Simulation summary

Formula & Space group & System & Method & Remark & Result \\
\hline
tetragonal CaPt$_{2}$Si$_{2}$ & No. 139 & - & r2SCAN & - & interband ε2 (0.5 eV) 39; interband ε2 (0.75 eV) 46; interband ε2 (1 eV) 40; interband ε2 (1.25 eV) 23; interband ε2 (1.5 eV) 16; interband ε2 (2 eV) 11 \\
film of Fm$\bar{3}$m SrF$_{2}$(110) on Fm$\bar{3}$m NaBr(100), lattice match 3 & - & - & r2SCAN+rVV10 & - & work of separation 0.303 J/m²; shortest distance across 2.34 Å; interface dipole -0.854 eV \\
rhombohedral CsRb$_{2}$YI$_{6}$ & No. 146 & - & r2SCAN+rVV10 & - & energy above hull 63 meV/atom; cohesive energy 3.22 eV/atom; density 3.72 g/cm³; formation energy with spin-orbit coupling -1.649 eV/atom \\
orthorhombic TaMo$_{5}$ & No. 65 & - & EAM (force field) & - & volume 15.9 Å³/atom \\
tetragonal WAlSi & No. 107 & - & r2SCAN & - & plasma frequency 3.84 eV; rms Fermi velocity 4.08 ×10⁵ m/s; resistivity times mean free path 14.4 ×10⁻¹⁶ Ω m²; lowest plasma frequency 3.03 eV; highest plasma frequency 4.18 eV; resistivity times mean free path along best axis 12.2 ×10⁻¹⁶ Ω m² \\
orthorhombic SrMgAg & No. 62 & - & r2SCAN & - & field gradient Vzz (Sr) 2.83 ×10²¹ V/m²; field gradient's asymmetry (Sr) 0.51; quadrupole coupling size (Sr) 20.8 MHz; highest NQR line (Sr) 3.40 MHz; field gradient Vzz (Mg) -0.35 ×10²¹ V/m²; field gradient's asymmetry (Mg) 0.54 \\
orthorhombic YNi$_{6}$Pd$_{6}$ & No. 71 & - & r2SCAN+SOC & - & orbital moments (spins along c, Y) -0.001 μB \\
FeCo2Ga & Fm-3m & +1.6% biaxial strain in the (001) plane & HSE06 & - & lowest optical phonon at the zone centre (negative if imaginary) 179.5 cm⁻¹ \\
monoclinic RbMnTiSe$_{3}$ & No. 11 & - & r2SCAN+rVV10 shifted to the HSE06 gap & - & refractive index at long wavelengths 2.62; electronic permittivity 6.88; refractive index at 589 nm 3.22; birefringence at long wavelengths 0.403; birefringence at 589 nm 1.166; onset of direct absorption at 1 per μm 1.82 eV \\
tetragonal Sr$_{2}$PtCu$_{3}$As$_{4}$ & No. 115 & - & r2SCAN & - & field gradient Vzz (Sr) 0.88 ×10²¹ V/m²; field gradient's asymmetry (Sr) 0.06; quadrupole coupling size (Sr) 6.50 MHz; highest NQR line (Sr) 1.08 MHz \\
monoclinic CuGa & No. 12 & - & r2SCAN & - & plasma frequency 6.89 eV; rms Fermi velocity 10.4 ×10⁵ m/s; resistivity times mean free path 11.4 ×10⁻¹⁶ Ω m²; lowest plasma frequency 6.17 eV; highest plasma frequency 7.48 eV; resistivity times mean free path along best axis 9.97 ×10⁻¹⁶ Ω m² \\
orthorhombic MoInO$_{4}$ & No. 65 & - & LDA & - & lowest optical phonon at the zone centre (negative if imaginary) 44.42 cm⁻¹ \\
monoclinic In₂ThBr₆ & C2/c, no. 15 & holes & r2SCAN+SOC & - & Seebeck coefficient at 300 K (doping 1e+18 per cm³) 693 μV/K; Seebeck coefficient at 300 K (doping 1e+19 per cm³) 495 μV/K; Seebeck coefficient at 300 K (doping 1e+20 per cm³) 297 μV/K; Seebeck coefficient at 300 K (doping 1e+21 per cm³) 94 μV/K \\
orthorhombic Hf$_{6}$C$_{4}$P & No. 63 & - & r2SCAN & - & absorption of a small sphere in water (400 to 700 nm) 14 μm²/μm³; absorption of a small sphere in water (700 to 1350 nm) 6.6 μm²/μm³ \\
orthorhombic MoGaB$_{4}$ & No. 71 & - & PET-OMat-S (machine-learned potential) & - & volume 9.0 Å³/atom \\
monoclinic Sn$_{3}$Ge$_{2}$Si$_{7}$ & No. 8 & uniaxially strained by +1.2% along [001] & GFN1-xTB (tight binding) & - & volume 24.3 Å³/atom \\
C2/c Bi$_{2}$Se$_{3}$O$_{10}$(11$\bar{1}$)/P3$_{1}$21 Te(10$\bar{1}$0) interface & - & - & r2SCAN+rVV10 with HSE06 band edges & - & valence offset (film less substrate) -3.16 eV \\
Sc2Pd2Si & C2/c & - & r2SCAN & - & unscreened plasma energy of free electrons 2.44 eV; least unscreened plasma energy over polarisations 2.09 eV; lowest plasmon 14.30 eV; plasmonic quality −ε1/ε2 at 633 nm 0.22; sunlight absorbed by an opaque piece 44 %; daylight through a 10 nm film 31 % \\
AgGa3Al2 & C2/m & - & r2SCAN & - & mean Bader charge (Ag) -0.42 e; mean Bader charge (Ga) -0.14 e; mean Bader charge (Al) 0.43 e \\
hexagonal SrMg$_{3}$Pd$_{2}$ & No. 191 & - & PBEsol & - & lowest optical phonon at the zone centre (negative if imaginary) 73.01 cm⁻¹ \\
triclinic SrCo(PO$_{4}$)$_{2}$ & No. 2 & - & r2SCAN+U shifted to the HSE06 gap & - & calculated onset above band gap 0.13 eV; onset of direct absorption at 10 per μm 1.10 eV; direct absorption at 589 nm 13 per μm; efficiency of an ideal solar cell 0.5 μm thick by direct absorption 27.6 % \\
(10$\bar{1}$3)-oriented trigonal Ba$_{3}$OS$_{2}$ surface & No. 164 & top layer half a layer of O, then Ba, from the bulk band edges & r2SCAN+rVV10 & - & surface ionization energy 4.03 eV \\
tetragonal Al$_{4}$NP$_{2}$Sb & No. 115 & - & PBEsol & - & lowest optical phonon at the zone centre (negative if imaginary) 58.05 cm⁻¹ \\
purpurite (MnPO$_{4}$) & - & O 1s core electrons & r2SCAN+U & - & binding energy from the valence band top 529.42 eV \\
TiAu2Zn & Fm-3m & - & PET-OMAD-S (machine-learned potential) & - & energy of formation -0.39 eV/atom \\
monoclinic Hf$_{2}$GaSi & No. 11 & - & r2SCAN & - & shear modulus 90.5 GPa; Young's modulus 225 GPa; Poisson ratio 0.24; density 10.7 g/cm³; hydrostatic bulk modulus 145 GPa; universal anisotropy index 0.74 \\
W5Ge & Cmmm & - & BEEF-vdW & - & density of states within about 0.2 eV of the Fermi level 0.730 states/eV per atom \\
CsMnSe2 & C2/c & - & r2SCAN+rVV10 & - & quadrupole coupling size (Mn) 19.4 MHz; highest NQR line (Mn) 5.67 MHz; field gradient Vzz (Se) -12.8 ×10²¹ V/m²; field gradient's asymmetry (Se) 0.30 \\
tetragonal AgIn$_{2}$AsS$_{2}$ & No. 119 & hole carriers & r2SCAN+SOC & The undoped crystal's own electrons and holes change the coefficient by 10 μV/K or more up to 10¹⁹ per cm³ at 600 K and up to 10²⁰ at 900 K, and the second set's often at heavier doping and lower temperature too. Those values, of which some even have their sign reversed, hang on the gap, and on giving electrons and holes the same relaxation time. r2SCAN usually makes a gap too narrow. HSE06 gives these bands a gap of 0.77 eV & Seebeck coefficient at 900 K (doping 1e+18 per cm³) -105 μV/K; Seebeck coefficient at 900 K (doping 1e+19 per cm³) 50 μV/K; Seebeck coefficient at 900 K (doping 1e+20 per cm³) 298 μV/K; Seebeck coefficient at 900 K (doping 1e+21 per cm³) 146 μV/K \\
tetragonal Be$_{2}$SiO$_{4}$ & No. 122 & temperature: 300 & HSE06 & - & lattice thermal conductivity in its best direction at 300 K by the Boltzmann equation in HSE06 85.29 W/(m K); mean lattice thermal conductivity with one isotope of each element at 300 K by the Boltzmann equation in HSE06 85.80 W/(m K); share of the heat-carrying phonons' scattering that is by four-phonon collisions at 300 K by the Boltzmann equation in HSE06 2.1 %; free path beyond which half of the heat is carried at 300 K by the Boltzmann equation in HSE06 124.3 nm; lattice thermal conductivity along a at 300 K by the Boltzmann equation in HSE06 85.29 W/(m K); lattice thermal conductivity along b at 300 K by the Boltzmann equation in HSE06 85.29 W/(m K) \\
ScIr2Ga4 & R-3m & - & HSE06 & - & elastic constant C33 259.9 GPa; elastic constant C44 39.72 GPa; Poisson's ratio (Hill average) 0.351; longitudinal speed of sound in a polycrystal 4.654 km/s; transverse speed of sound in a polycrystal 2.230 km/s; elastic Debye temperature 296.1 K \\
Ti6Sn2N & P-3m1 & - & r2SCAN & - & shear modulus 43 GPa; Young's modulus 117 GPa \\